Compound; Space group; System; Method; Remark; Result
Bi2In2Na2Sb5As; Pmn21, no. 31; -; r2SCAN; -; phonon thermal conductivity κph in the direction where it is highest, from the Boltzmann equation with r2SCAN at 300 K 1.44 W/m·K
ordered Mg0.5Cd0.5S; P3m1, no. 156; free carriers (electrons); r²SCAN + spin-orbit coupling; -; "Seebeck coefficient S at T = 600 K and doping concentration 1e+18 cm⁻³ -393 μV/K; Seebeck coefficient S at T = 600 K and doping concentration 1e+19 cm⁻³ -204 μV/K; Seebeck coefficient S at T = 600 K and doping concentration 1e+20 cm⁻³ -67 μV/K"
YBaTe2F; P4/mmm, no. 123; -; rMGGAC; -; CBM effective mass 0.31 m₀
TaFePd6; P4/mmm; -; r2SCAN; -; formation energy from the elements -0.3 eV/atom
RbBrF6; R-3m, no. 166; -; PBEsol; doubtful; volume 17 Å³ per atom
Ba3Si4 (barium silicide); P42/mnm, no. 136; (100)-oriented surface, outermost layer Si, subsurface 3 Si, Ba and 4 Ba, from the bulk band edges; r2SCAN; -; valence band maximum below the vacuum level 3.8 eV
ordered Hf0.5Ti0.5N; I41/amd, no. 141; neutral nitrogen vacancy, in the nitrogen-rich limit; r2SCAN; -; defect formation energy 3.3 eV
Pt5AgSi (platinum silver silicide); P4/mmm, no. 123; -; r2SCAN; -; "one-dimensional rms displacement of Pt atoms at 298 K 0.077 Å; one-dimensional rms displacement of Ag atoms at 298 K 0.077 Å; one-dimensional rms displacement of Si atoms at 298 K 0.077 Å"